First-principles data

Calculations on boron nitride (P-6m2, #187) with AM05 yield a unit-cell volume of 11.54 Å³ and a number of formula units Z of 1.
With BLYP, we obtain for Mg3S3Se2Zn2 (Cm, #8) a unit-cell volume of 495.3 Å³ and a number of formula units Z of 2.
Calculations on 4H-silicon (P63/mmc, #194) with DFT-LDA yield a unit-cell volume (8 atoms) of 158.9 Å³ and a volume per atom of 19.86 Å³.
With PET-OMAD-S (machine-learned potential), we obtain for the copper zinc titanium sulfide Cu2ZnTiS4 (Pmn21, #31) a unit-cell volume (Z = 2) of 293.6 Å³.
With r²SCAN+U, we obtain for AcFeHfO5 (C2/c) a unit-cell volume (Z = 4) of 467.8 Å³.
With DFT (PBEsol), we obtain for the radium lead phosphide RaPb2P2 (P-3m1, #164) a unit-cell volume (5 atoms) of 154.8 Å³.
Calculations on Li8Ti18N27 (P-31m) with r2SCAN meta-GGA yield a unit-cell volume of 521.0 Å³ and a number of atoms in the cell of 53.
Calculations on the La-Co-Zn compound La3CoZn2 (Pnma, #62) with r2SCAN meta-GGA yield a unit-cell volume (24 atoms) of 623.8 Å³ and a volume per atom of 25.99 Å³.
Calculations on the Sc-Ru-Ga compound Sc4Ru5Ga (P4/mmm, #123) with r2SCAN meta-GGA yield a unit-cell volume of 157.4 Å³ and a number of atoms in the cell of 10.
Calculations on the cesium silver sulfide CsAgS (P4/nmm, #129) with revTPSS yield a unit-cell volume (6 atoms) of 167.0 Å³.
Calculations on BiGa4NP2 (Pmm2, #25) with HISS+SOC yield a unit-cell volume (Z = 1) of 158.6 Å³ and a volume per atom of 19.82 Å³.
Calculations on HgIInTe (P3m1, #156) with r²SCAN+rVV10 yield a unit-cell volume (Z = 1) of 145.8 Å³ and a volume per atom of 36.46 Å³.
With AM05, we obtain for the zirconium cobalt phosphide ZrCo2P2 (P-3m1, #164) a unit-cell volume (Z = 1) of 68.09 Å³.
With HSE06 hybrid DFT, we obtain for the Nb-Pd-Ga compound NbPdGa (Fmm2, #42) a unit-cell volume of 185.3 Å³ and a number of atoms in the cell of 12.
Calculations on As3C3Ti4V2 (C2/c, #15) with r2SCAN meta-GGA yield a unit-cell volume (48 atoms) of 611.0 Å³.
With r²SCAN+rVV10, we obtain for Rb2KPaSe4 (P2/m) a unit-cell volume of 267.0 Å³ and a number of atoms in the cell of 8.